Task: estimate the DFT-PBE result for AlGaN10Sc8 (space group R-3m, rhombohedral).
Answer: volume of the conventional unit cell (hexagonal axes) 661.4 Å³ and number of atoms in the cell 60

Q: What does DFT-r2SCAN give for Ca2La2MgO12Ti3 (space group P1, triclinic)?
A: The cell volume V (Z = 1) is 234.8 Å³ and the volume per atom is 11.74 Å³.

Task: estimate the SCAN result for PbTe2Zn (space group P-4m2, tetragonal).
Answer: conventional cell volume (4 atoms) 146.0 Å³ and volume per atom 36.51 Å³

Task: estimate the PET-OMat-S (machine-learned potential) result for LaNi4Si4Y (space group Cmmm, orthorhombic).
Answer: unit cell volume (20 atoms) 312.9 Å³

Task: estimate the DFT-HSE06 result for AsCLu3 (space group Cmcm, orthorhombic).
Answer: unit-cell volume (20 atoms) 403.1 Å³ and volume per atom 20.16 Å³

Task: estimate the DFT (LDA) result for fcc Ar (space group Fm-3m).
Answer: unit cell volume 120.2 Å³, number of atoms in the cell 4 and volume per atom 30.04 Å³

Q: What does r2SCAN+rVV10 give for AsIrSr (space group P213, cubic)?
A: The unit cell volume is 276.6 Å³, the number of atoms in the cell is 12 and the volume per atom is 23.05 Å³.

Q: What does DFT-r2SCAN give for AlAs4Ga3 (space group Amm2, orthorhombic)?
A: The volume of the conventional unit cell is 364.6 Å³ and the number of atoms in the cell is 16.

Q: What does DFT-PBEsol give for ClHTl2 (space group P4/mmm, tetragonal)?
A: The conventional cell volume (4 atoms) is 109.0 Å³.

Q: What does DFT-PBEsol give for ZnGeN2 (space group P3m1)?
A: The unit-cell volume (Z = 1) is 46.62 Å³ and the volume per atom is 11.66 Å³.

Q: What does MACE-MPA-0 (machine-learned potential) give for Ge3LaZn (space group I-4m2, tetragonal) (remark: doubtful: it relaxed to a cell whose proportions differ from the given one's by over 8%)?
A: The cell volume V is 216.3 Å³, the number of atoms in the cell is 10 and the volume per atom is 21.63 Å³.

Q: What does PET-OMAD-S (machine-learned potential) give for Li2PdBr4 (lithium tetrabromopalladate) (space group P4/mmm, tetragonal)?
A: The conventional cell volume is 173.7 Å³, the number of atoms in the cell is 7 and the volume per atom is 24.81 Å³.

Q: What does DFT-PBEsol give for SrMgPdSnGe (space group C2221)?
A: The unit cell volume (Z = 4) is 448.8 Å³.

Task: estimate the DFT-PBE result for AlCu2InS4 (space group I-4, tetragonal).
Answer: conventional cell volume (16 atoms) 324.1 Å³

Task: estimate the DFT-r2SCAN result for Cd3Mg3S5Te (space group P3m1, trigonal).
Answer: volume of the conventional unit cell (12 atoms) 305.7 Å³

Q: What does DFT-PBEsol give for CN2Ti3 (space group C2/c, monoclinic)?
A: The volume of the conventional unit cell is 227.6 Å³ and the number of formula units Z is 4.

Task: estimate the DFT-r2SCAN result for vanadium(IV) oxide(R).
Answer: cell volume (6 atoms) 58.34 Å³

Q: What does DFT-r2SCAN give for H6Li2NaRh (space group P-3m1, trigonal)?
A: The volume of the unit cell is 116.0 Å³ and the number of atoms in the cell is 10.

Task: estimate the r2SCAN+rVV10 result for STeW (space group R3m, rhombohedral).
Answer: unit cell volume (hexagonal axes, Z = 3) 192.2 Å³ and volume per atom 21.35 Å³

Task: estimate the HSE06+D3 result for I4O3SZr2 (space group P1, triclinic).
Answer: conventional cell volume (Z = 1) 286.2 Å³ and volume per atom 28.62 Å³

Q: What does DFT-PBEsol give for B3InP2Sb2 (space group C2, monoclinic)?
A: The volume of the conventional unit cell is 278.3 Å³ and the number of atoms in the cell is 16.

Q: What does DFT-r2SCAN give for NaTiS2 (sodium titanium disulfide) (space group P63/mmc, hexagonal)?
A: The unit cell volume (Z = 2) is 148.2 Å³.

Q: What does DFT-r2SCAN give for Fe8MnNb3 (space group R3m, rhombohedral)?
A: The cell volume (hexagonal axes) is 482.4 Å³, the number of atoms in the cell is 36 and the volume per atom is 13.40 Å³.

Task: estimate the r2SCAN+U result for F4FeTl (space group P21/m, monoclinic).
Answer: volume of the conventional unit cell (12 atoms) 192.7 Å³

Q: What does DFT-HSE06 give for Ba2OTe (space group C2/c, monoclinic)?
A: The unit cell volume (16 atoms) is 556.3 Å³.

Task: estimate the PBE0 result for TlBiTe2 (thallium bismuth ditelluride) (space group R-3m, rhombohedral).
Answer: volume of the unit cell (hexagonal axes) 426.8 Å³, number of atoms in the cell 12 and volume per atom 35.57 Å³

Q: What does DFT-HSE06 give for ScWB4 (space group Pbam)?
A: The cell volume V is 235.7 Å³, the number of atoms in the cell is 24 and the volume per atom is 9.820 Å³.

Task: estimate the DFT-r2SCAN result for Al9Ho2Pd3 (space group Cmcm, orthorhombic).
Answer: unit cell volume 940.8 Å³ and number of formula units Z 4

Q: What does PET-OMAD-S (machine-learned potential) give for rock-salt germanium(II) selenide (space group Fm-3m, cubic)?
A: The cell volume is 172.0 Å³ and the number of formula units Z is 4.

Q: What does DFT-PBE give for Ga3InO6 (space group Cm, monoclinic)?
A: The volume of the conventional unit cell (20 atoms) is 235.5 Å³ and the volume per atom is 11.77 Å³.

Q: What does SevenNet-0 (machine-learned potential) give for α-Mg3Bi2 (space group P-3m1)?
A: The volume of the unit cell (Z = 1) is 145.6 Å³.

Task: estimate the DFT-r2SCAN result for KMoS2 (space group P2/c).
Answer: unit cell volume (Z = 2) 171.2 Å³